Calculated properties

monoclinic IrNbTi4 [C2/m, no. 12] | r2SCAN | mean Ti Bader volume: 12.2 Å^3 | mean Nb Bader volume: 21.6 Å^3 | mean Ir Bader volume: 27.6 Å^3
tetragonal SnVY [P4/nmm, no. 129] | r2SCAN | mean Y Bader volume: 17.8 Å^3 | mean V Bader volume: 16.4 Å^3 | mean Sn Bader volume: 35.9 Å^3
tetragonal In15Mg4Ca [P4/mmm, no. 123] | r2SCAN | mean Ca Bader volume: 14.6 Å^3 | mean Mg Bader volume: 8.4 Å^3 | mean In Bader volume: 29.6 Å^3
Ba6Co5O15 [P1] | r2SCAN+U | mean Ba Bader volume: 22.7 Å^3 | mean Co Bader volume: 7.4 Å^3 | mean O Bader volume: 12.9 Å^3
monoclinic C8H8CuN4NaO2Se4 [P21/c, no. 14] | r2SCAN+rVV10 | mean Se Bader volume: 28.5 Å^3
monoclinic C4H3ClO4 [P21/c, no. 14] | r2SCAN+rVV10 | mean C Bader volume: 7.5 Å^3 | mean H Bader volume: 2.7 Å^3 | mean O Bader volume: 17.1 Å^3 | mean Cl Bader volume: 29.6 Å^3
tetragonal OsRuLa2P2O2 [P-4m2, no. 115] | r2SCAN | mean La Bader volume: 19.3 Å^3 | mean Ru Bader volume: 16.9 Å^3 | mean Os Bader volume: 19.1 Å^3 | mean P Bader volume: 19.2 Å^3 | mean O Bader volume: 13.3 Å^3
CrNi14Al [P4/mmm] | r2SCAN | mean Cr Bader volume: 9.7 Å^3 | mean Ni Bader volume: 11.3 Å^3 | mean Al Bader volume: 4.9 Å^3
Ni12Al3Ge [P4/mmm] | r2SCAN | mean Ni Bader volume: 12.4 Å^3 | mean Al Bader volume: 5.0 Å^3 | mean Ge Bader volume: 12.3 Å^3
tetragonal Ti5Ge3 [I4/mcm, no. 140] | r2SCAN | mean Ti Bader volume: 12.3 Å^3 | mean Ge Bader volume: 22.3 Å^3
Al(NH3)2F3 [C2/m] | r2SCAN+rVV10 | mean Al Bader volume: 3.2 Å^3 | mean N Bader volume: 14.1 Å^3 | mean H Bader volume: 2.9 Å^3 | mean F Bader volume: 14.2 Å^3
orthorhombic PuAgCsS3 [Cmcm, no. 63] | r2SCAN+rVV10 | mean Cs Bader volume: 36.2 Å^3 | mean Ag Bader volume: 19.3 Å^3 | mean Pu Bader volume: 18.8 Å^3 | mean S Bader volume: 29.3 Å^3
triclinic C15H15FN2O2 [P-1, no. 2] | r2SCAN+rVV10 | mean C Bader volume: 9.1 Å^3 | mean H Bader volume: 6.0 Å^3 | mean O Bader volume: 14.6 Å^3 | mean N Bader volume: 18.4 Å^3 | mean F Bader volume: 17.0 Å^3
Sr2ZrF8 [C2/m] | r2SCAN | mean Sr Bader volume: 15.9 Å^3 | mean Zr Bader volume: 9.6 Å^3 | mean F Bader volume: 13.2 Å^3
trigonal OsAgNaBr6 [P-31c, no. 163] | r2SCAN+rVV10 | mean Na Bader volume: 8.9 Å^3 | mean Ag Bader volume: 20.3 Å^3 | mean Os Bader volume: 15.8 Å^3 | mean Br Bader volume: 32.8 Å^3
CsFeCl4 [Pnma] | r2SCAN+U+rVV10 | mean Cs Bader volume: 38.6 Å^3 | mean Fe Bader volume: 11.1 Å^3 | mean Cl Bader volume: 34.7 Å^3
hexagonal SnIrZr [P-62m, no. 189] | r2SCAN | mean Zr Bader volume: 14.0 Å^3 | mean Ir Bader volume: 24.6 Å^3 | mean Sn Bader volume: 19.2 Å^3
orthorhombic PtNi4Y [Cmmm, no. 65] | r2SCAN | mean Y Bader volume: 14.1 Å^3 | mean Ni Bader volume: 12.4 Å^3 | mean Pt Bader volume: 21.0 Å^3
Sc6Ni5Pt [Cmmm] | r2SCAN | mean Sc Bader volume: 10.7 Å^3 | mean Ni Bader volume: 20.2 Å^3 | mean Pt Bader volume: 26.5 Å^3
monoclinic NbK2Br4F2 [C2/m, no. 12] | r2SCAN+rVV10 | mean K Bader volume: 21.5 Å^3 | mean Nb Bader volume: 12.2 Å^3 | mean Br Bader volume: 37.5 Å^3 | mean F Bader volume: 17.4 Å^3
monoclinic LaBa3O4 [C2/m, no. 12] | r2SCAN | mean Ba Bader volume: 25.2 Å^3 | mean La Bader volume: 20.0 Å^3 | mean O Bader volume: 15.9 Å^3
rhombohedral FeLa [R-3m, no. 166] | r2SCAN+rVV10 | mean La Bader volume: 28.7 Å^3 | mean Fe Bader volume: 20.0 Å^3
tetragonal Rh2Mg2Si [P4/mbm, no. 127] | r2SCAN | mean Mg Bader volume: 6.0 Å^3 | mean Rh Bader volume: 26.3 Å^3 | mean Si Bader volume: 15.0 Å^3
orthorhombic Al2CuSr [Cmcm, no. 63] | r2SCAN | mean Sr Bader volume: 20.8 Å^3 | mean Cu Bader volume: 27.0 Å^3 | mean Al Bader volume: 19.5 Å^3
Mg3GaSn2 [Cmmm] | r2SCAN | mean Mg Bader volume: 7.5 Å^3 | mean Ga Bader volume: 29.5 Å^3 | mean Sn Bader volume: 39.5 Å^3
Hf4CoC2 [Cmcm] | r2SCAN | mean Hf Bader volume: 13.8 Å^3 | mean Co Bader volume: 21.4 Å^3 | mean C Bader volume: 14.3 Å^3
triclinic C18H6F10 [P-1, no. 2] | r2SCAN+rVV10 | mean C Bader volume: 9.2 Å^3 | mean H Bader volume: 6.6 Å^3 | mean F Bader volume: 15.3 Å^3
tetragonal FeZnMg14O16 [P4/mmm, no. 123] | r2SCAN+U | mean Mg Bader volume: 4.5 Å^3 | mean Zn Bader volume: 8.5 Å^3 | mean Fe Bader volume: 9.0 Å^3 | mean O Bader volume: 13.8 Å^3
orthorhombic SnZn5Pr2 [Cmcm, no. 63] | r2SCAN | mean Pr Bader volume: 21.9 Å^3 | mean Zn Bader volume: 18.3 Å^3 | mean Sn Bader volume: 31.8 Å^3
hexagonal SmHS [P-6m2, no. 187] | r2SCAN | mean Sm Bader volume: 16.5 Å^3 | mean H Bader volume: 7.3 Å^3 | mean S Bader volume: 25.0 Å^3
tetragonal Au8Ag4Ca [I4/mmm, no. 139] | r2SCAN | mean Ca Bader volume: 14.4 Å^3 | mean Ag Bader volume: 15.9 Å^3 | mean Au Bader volume: 21.2 Å^3
Y6NiCu2 [Immm] | r2SCAN | mean Y Bader volume: 22.0 Å^3 | mean Ni Bader volume: 36.0 Å^3 | mean Cu Bader volume: 27.0 Å^3